Simulation summary

compound, symmetry, method, mean interband ε″ (800–2500 nm)
Cr-Mn-Co compound CrMnCo₂, "P4/mmm, No. 123", DFT-r2SCAN, 24
Ba3Ag2Zn, P4/mmm, DFT-r2SCAN, 14
Cs-Tl-Pb compound CsTlPb, "Cm, No. 8", DFT-r2SCAN, 5.2
palladium platinum selenide (PdPtSe₄), "C2/m, No. 12", r2SCAN+rVV10, 34
Cu-Au-Ga compound Cu₂Au₇Ga₂, "C2/m, No. 12", DFT-r2SCAN, 51
Y₃Co₄B₄N₃, "I4/mmm, No. 139", DFT-r2SCAN, 26
GaSiTe4, I-4, r2SCAN+rVV10, 6.5
Ni-Ru-Sn compound NiRuSn₄, "I4/mcm, No. 140", DFT-r2SCAN, 32
lanthanum palladium zinc antimonide (La₂Pd₃ZnSb₄), "P-4m2, No. 115", DFT-r2SCAN, 24
La3Ag2Sn4, C2/m, DFT-r2SCAN, 23
barium palladium tin silicide (BaPdSnSi₂), "I4mm, No. 107", DFT-r2SCAN, 24
La-Pt-Sn compound La₃Pt₂Sn₄, "C2/m, No. 12", DFT-r2SCAN, 28
Ti₅Si₂As₂, "Cmce, No. 64", DFT-r2SCAN, 39
Y-Sc-Zr compound YScZr₂, "Amm2, No. 38", DFT-r2SCAN, 30
Sc-Zr-Sn compound Sc₃ZrSn₂, "Cmmm, No. 65", DFT-r2SCAN, 30
La2Mg2Rh4B, I4/mmm, DFT-r2SCAN, 28
Mo-Ir-Zn compound Mo₄Ir₅Zn, "P4/mmm, No. 123", DFT-r2SCAN, 39
Sc₄SiTeSe₂, "P2/m, No. 10", DFT-r2SCAN, 8.2
Sr-Au compound Sr₂Au₃, "R-3m, No. 166", DFT-r2SCAN, 25
Hf-Nb-Ga compound Hf₂NbGa, "P4/mmm, No. 123", DFT-r2SCAN, 27
strontium silver germanide (SrAg₂Ge₂), "I4/mmm, No. 139", DFT-r2SCAN, 15
Sc₄AsTe₂Se, "P2/m, No. 10", DFT-r2SCAN, 11
Sr-In-Al compound Sr₃In₃Al₂, "Cmcm, No. 63", DFT-r2SCAN, 24
europium ruthenium phosphide (EuRu₂P₂), "I4/mmm, No. 139", DFT-r2SCAN, 21
Sc5Pt9Si7, P-6, DFT-r2SCAN, 19
Ca-Pd-Au compound Ca₂PdAu₃, "Pmm2, No. 25", DFT-r2SCAN, 14
barium platinum arsenide (Ba₃Pt₂As₄), "C2/m, No. 12", r2SCAN+rVV10, 9.5
Sc-Zr-Ru compound Sc₂ZrRu, "Imm2, No. 44", DFT-r2SCAN, 35
Th2ScAl3, P63/mmc, DFT-r2SCAN, 60
Ba-Pt-Sn compound BaPtSn₂, "Cmcm, No. 63", DFT-r2SCAN, 20
yttrium magnesium copper silicide (YMgCu₂Si₂), "P-3m1, No. 164", DFT-r2SCAN, 17
Ba-Ag-Al-Sn compound BaAgAl₂Sn, "I4mm, No. 107", DFT-r2SCAN, 17